compound	space group	system	method	remark	result
CaMgRb2I6	Pm	-	r2SCAN+rVV10	-	crystal density 4.035 g/cm³; mean nearest-neighbour (NN) spacing 3.079 angstrom; a 9.180 angstrom; lattice constant b 4.539 angstrom; c 9.916 angstrom; conventional unit cell angle β 96.90 degrees
YMg2Sn2	Cmcm	-	r²SCAN	-	interband contribution to ε2 at 3 eV 16; interband contribution to ε2 at 5 eV 4.7
La2Pt3Si5	No. 72	-	r²SCAN	-	average Bader volume per La atom 20.0 Å^3; average Bader volume per Pt atom 23.1 Å^3; average Bader volume per Si atom 14.3 Å^3
Sc3SeS2	No. 71	-	optB86b-vdW	-	density of electronic states g(E) within roughly 0.2 eV on either side of the Fermi level 0.562 states/eV per atom
RbVP2S7	C2	neutral V interstitial, 33-atom cell, from the pure elements	GGA-PBEsol	doubtful: a label or description may not fit the structure that was computed	formation enthalpy -0.70 eV
C12H12F12	No. 2	-	SCAN	doubtful: it includes the strain energy of another functional's geometry	formation enthalpy -0.91 eV per atom
Na4AlNH4	No. 156	-	r2SCAN+rVV10	-	formation enthalpy -0.55 eV per atom
O-terminated PdCoO2(0001) (delafossite type) with a Ni(111) overlayer	-	-	r2SCAN+rVV10	-	work of interfacial separation per unit area 3.33 J m⁻²; work of adhesion (capped at twice the metal surface energy) 3.33 J m⁻²; contact angle 70 degrees; metal–substrate distance 1.83 angstrom